DFT results

Task: estimate the DFT-PBEsol result for W2AgRh intermetallic (Pmm2, orthorhombic).
Answer: Poisson's ratio from the Hill-averaged bulk and shear moduli 0.322, polycrystalline longitudinal elastic wave velocity vl 5.104 km s⁻¹, isotropic aggregate VS 2.617 km s⁻¹ and Debye temperature from elastic constants 353.4 K

Task: estimate the HISS+SOC result for Ba2AlSbO6 (Fm-3m, cubic).
Answer: Poisson's ratio from the Hill-averaged bulk and shear moduli 0.250, polycrystalline longitudinal elastic wave velocity vl 6.830 km s⁻¹, isotropic aggregate VS 3.942 km s⁻¹ and Debye temperature from elastic constants 563.1 K